Computed values

compound, space group, theory, remark, PdP2O6–PdP2S6 mixing energy (Pmna endmembers as reference) [meV/atom]
Pd2P4S11O, P2, WC, doubtful: it includes the strain energy of another functional's geometry, 9.442